Calculations on rhombohedral perovskite potassium metaniobate with DFT (r2SCAN) yield a lattice constant a of 5.680 Å, a lattice constant c of 6.985 Å, a density of 4.595 g/cm³, a mean distance to the nearest neighbour of 2.066 Å and a mean distance from K to its 12 nearest neighbours of 2.846 Å. As measured, KNbO3 (orthorhombic, Amm2) has a density of 4.621 g/cm³ (single crystal).